Calculated properties

| Crystal | Symmetry | Method | Result |
|---|---|---|---|
| zinc-blende ZnS | F-43m | optB86b-vdW | conventional cell volume (Z = 4) 157.8 Å³; volume per atom 19.72 Å³ |
| CaY3In8 | R3m | r²SCAN | unit cell volume (hexagonal axes) 916.8 Å³; number of atoms in the cell 36 |
| HfMo3S8 | P-6m2 | PBE+D3(BJ) | unit cell volume (12 atoms) 218.2 Å³ |
| UPt2Ge2 | P4/nmm | PET-OMat-S (machine-learned potential) | volume of the unit cell 188.3 Å³; number of atoms in the cell 10 |
| B2 PdCu | - | PET-OMAD-S (machine-learned potential) | unit-cell volume 25.97 Å³; number of formula units Z 1 |
| Zr4Ir4Si3Ge | Pm | r2SCAN+rVV10 | cell volume 193.3 Å³; number of formula units Z 1; volume per atom 16.11 Å³ |
| calcite-type ScBO3 | R-3c | GGA-PBEsol | unit cell volume (hexagonal axes, Z = 6) 299.3 Å³ |
| MoCrO5S | Pm | PBE+D3(BJ) | unit cell volume 137.2 Å³; number of atoms in the cell 8; volume per atom 17.15 Å³ |
| CuPtO2 | Cmme | r2SCAN+U | cell volume V 380.8 Å³; number of atoms in the cell 32; volume per atom 11.90 Å³ |
| Cs2NaYBr6 | P21/c | r²SCAN | conventional cell volume (Z = 2) 728.8 Å³ |
| LaCu4Al | Cmmm | r²SCAN | cell volume (12 atoms) 194.4 Å³ |
| Ti8N9 | I4/mmm | r²SCAN | conventional cell volume 333.5 Å³; number of formula units Z 2; volume per atom 9.810 Å³ |